CrO(PO$_4$) (P4/n)
functional: Meep, on r2SCAN+rVV10 with the gap of HSE06
polarization extinction ratio (PER) of the wire grid at 365 nm: 1.1 dB
wire-grid polarizer transmittance at 365 nm: 94 %

NdTaO$_4$ (P2/c)
functional: Meep, on r2SCAN with the gap of HSE06
polarization extinction ratio (PER) of the wire grid at 365 nm: 0.0 dB
wire-grid polarizer transmittance at 365 nm: 96 %

L12 MnPd$_3$ (Pm$\bar{3}$m)
functional: Meep, on r2SCAN
polarization extinction ratio (PER) of the wire grid at 365 nm: 27.9 dB
wire-grid polarizer transmittance at 365 nm: 67 %

Pd2TiIn (Fm-3m)
functional: Meep, on r2SCAN
polarization extinction ratio (PER) of the wire grid at 365 nm: 37.4 dB
wire-grid polarizer transmittance at 365 nm: 63 %

TiMo$_3$N$_4$ (Fmm2)
functional: Meep, on r2SCAN
polarization extinction ratio (PER) of the wire grid at 365 nm: 51.7 dB
wire-grid polarizer transmittance at 365 nm: 58 %